First-principles data

orthorhombic Ta₃Mo₂Rh (space group Cmmm, #65) by r²SCAN -> resistivity times mean free path along worst axis 17.7 ×10⁻¹⁶ Ω m²
tetragonal Ba₂TeSe₂ (space group I4/mmm, #139), vacancy on the Te sublattice (VTe), growth conditions giving the lowest defect formation energy by r²SCAN+rVV10 with HSE06 band edges -> formation energy with Fermi level at valence band top (charge +2) 0.96 eV, formation energy with Fermi level at valence band top (charge +1) 1.31 eV, formation energy with Fermi level at valence band top (charge 0) 0.84 eV
double perovskite Sr₂NiIrO₆ (space group P2₁/c, #14) by r²SCAN+U -> net magnetic moment 0.00 μB/atom
monoclinic Mg₂Ta₂O₇ (space group C2/m, #12) by r²SCAN -> formation energy -3.04 eV/atom
monoclinic TlCu₃S₂ (space group C2/m, #12) by r²SCAN (remark: has imaginary modes; without LO-TO splitting) -> highest zone-center phonon frequency 328 cm-1
orthorhombic La₂ScRh₄Ge₃ (space group C222, #21), Ga-for-Ge substitution (GaGe) (8-fold site), site fraction 1/9 by HSE06 -> density of states within about 0.4 eV of the Fermi level 0.447 states/eV per atom
RaCr(AsO4)2 (space group C2/m) by r²SCAN+U -> energy above hull 22 meV/atom, density 5.28 g/cm³, formation energy with spin-orbit coupling -1.989 eV/atom
tetragonal ScCuAg₂ (space group P4mm, #99) by HSE06 -> formation energy -0.14 eV/atom